Calculated properties

At the r²SCAN+rVV10 level, cubic RbCaF3(100) with an orthorhombic CaBr2(010) overlayer shows an interfacial work of separation of 0.45 J m⁻², a minimum distance across the interface d_min of 2.39 Å and an interfacial dipole of 4.15 eV. At the r²SCAN+rVV10 level, tetragonal Ba2CaWO6(110) with a cubic PbSe(100) overlayer shows an interfacial work of separation of 1.02 J m⁻², a minimum distance across the interface d_min of 2.34 Å and an interfacial dipole of 2.16 eV. At the r²SCAN+rVV10 level, hexagonal WS2(0001) with a rock-salt LiF(100) overlayer, lattice match 2 shows an interfacial work of separation of 0.303 J m⁻², a minimum distance across the interface d_min of 2.87 Å and an interfacial dipole of -0.0515 eV. According to r²SCAN+rVV10, cubic SrO(100) with a tetragonal KAlF4(001) overlayer has an interfacial work of separation of 0.489 J m⁻², a minimum distance across the interface d_min of 2.54 Å and an interfacial dipole of -1.31 eV.